First-principles data

FePtRh2 [Pmm2]
functional: r²SCAN
electric field gradient Vzz at Fe: 0.68 ×10²¹ V/m²

BaCeN2 [P63/mmc]
functional: r²SCAN
electric field gradient Vzz at Ba: -28.3 ×10²¹ V/m²
EFG asymmetry parameter η at the Ba site: 0.00
size of the Ba NMR quadrupolar coupling CQ: 162 MHz
position of the highest-frequency peak in the barium NQR spectrum: 80.8 MHz
electric field gradient Vzz at Ce: 19.3 ×10²¹ V/m²
EFG asymmetry parameter η at the Ce site: 0.00

BIr2RuSc [P4/mmm]
functional: r²SCAN
electric field gradient Vzz at Sc: 0.00 ×10²¹ V/m²
EFG asymmetry parameter η at the Ru site: 0.00

AgAl4Ge2La [R-3m]
functional: r²SCAN
electric field gradient Vzz at Ge: -2.91 ×10²¹ V/m²
EFG asymmetry parameter η at the Ge site: 0.00
size of the Ge NMR quadrupolar coupling CQ: 13.8 MHz
position of the highest-frequency peak in the germanium NQR spectrum: 2.30 MHz

Ir2NiW [I4/mmm]
functional: r²SCAN
electric field gradient Vzz at W: -6.80 ×10²¹ V/m²
EFG asymmetry parameter η at the W site: 0.00
electric field gradient Vzz at Ni: -0.90 ×10²¹ V/m²
EFG asymmetry parameter η at the Ni site: 0.00
size of the Ni NMR quadrupolar coupling CQ: 3.53 MHz
position of the highest-frequency peak in the nickel NQR spectrum: 1.77 MHz

Ba2PbIrO6 [C2/m]
functional: r²SCAN
electric field gradient Vzz at Ba: 6.17 ×10²¹ V/m²
EFG asymmetry parameter η at the Ba site: 0.92
size of the Ba NMR quadrupolar coupling CQ: 35.2 MHz
position of the highest-frequency peak in the barium NQR spectrum: 19.9 MHz
EFG asymmetry parameter η at the Pb site: 0.88

GeNa2Rh2Se6 [C2/m]
functional: r²SCAN
electric field gradient Vzz at Ge: 4.43 ×10²¹ V/m²
EFG asymmetry parameter η at the Ge site: 0.74
size of the Ge NMR quadrupolar coupling CQ: 21.0 MHz
position of the highest-frequency peak in the germanium NQR spectrum: 3.34 MHz

HfMg3Zr12 [P4/mmm]
functional: r²SCAN
electric field gradient Vzz at Hf: -7.50 ×10²¹ V/m²
EFG asymmetry parameter η at the Hf site: 0.00
size of the Hf NMR quadrupolar coupling CQ: 611 MHz
position of the highest-frequency peak in the hafnium NQR spectrum: 131 MHz

Cs2MgS6U2 [C2/m]
functional: r²SCAN+rVV10
electric field gradient Vzz at Cs: -14.5 ×10²¹ V/m²
EFG asymmetry parameter η at the Cs site: 0.04
size of the Cs NMR quadrupolar coupling CQ: 1.20 MHz
position of the highest-frequency peak in the cesium NQR spectrum: 0.257 MHz
electric field gradient Vzz at Mg: -0.36 ×10²¹ V/m²
EFG asymmetry parameter η at the Mg site: 0.64

CaHf2Pt2 [I4/mmm]
functional: r²SCAN
electric field gradient Vzz at Ca: 1.44 ×10²¹ V/m²
EFG asymmetry parameter η at the Ca site: 0.00
size of the Ca NMR quadrupolar coupling CQ: 1.42 MHz
position of the highest-frequency peak in the calcium NQR spectrum: 0.304 MHz
EFG asymmetry parameter η at the Hf site: 0.00

C3N3OZr8 [R-3m]
functional: r²SCAN
electric field gradient Vzz at N: 0.44 ×10²¹ V/m²
EFG asymmetry parameter η at the N site: 0.23
size of the N NMR quadrupolar coupling CQ: 0.215 MHz
position of the highest-frequency peak in the nitrogen NQR spectrum: 0.174 MHz

CaGe2LaPd [C2/m]
functional: r²SCAN
electric field gradient Vzz at Ca: -1.08 ×10²¹ V/m²
EFG asymmetry parameter η at the Ca site: 0.17
size of the Ca NMR quadrupolar coupling CQ: 1.07 MHz
position of the highest-frequency peak in the calcium NQR spectrum: 0.228 MHz
electric field gradient Vzz at La: -5.08 ×10²¹ V/m²
EFG asymmetry parameter η at the La site: 0.75